DFT results

Q: What does r2SCAN+U give for triclinic Fe$_{5}$O$_{12}$Ti$_{3}$ (#1)?
A: The density ρ is 4.85 g/cm^3 and the signed distance to the hull of all other phases (positive above) is 27 meV atom⁻¹.

Q: What does DFT (PBE) give for hexagonal Fe$_{3}$Mn$_{3}$P$_{2}$Si (#189)?
A: The density ρ is 6.63 g/cm^3, the signed distance to the hull of all other phases (positive above) is 21 meV atom⁻¹, the crystal binding energy relative to isolated atoms is 4.70 eV per atom and the Fermi-level density of states is 0.35 per eV per atom.

Q: What does DFT (r2SCAN) give for orthorhombic BaCu$_{2}$O$_{3}$ (#70)?
A: The density ρ is 6.02 g/cm^3 and the crystal binding energy relative to isolated atoms is 4.52 eV per atom.

Q: What does DFT (r2SCAN) give for tetragonal GaHf$_{4}$P (#124)?
A: The density ρ is 12.16 g/cm^3, the signed distance to the hull of all other phases (positive above) is 30 meV atom⁻¹, the crystal binding energy relative to isolated atoms is 6.07 eV per atom and the Fermi-level density of states is 0.36 per eV per atom.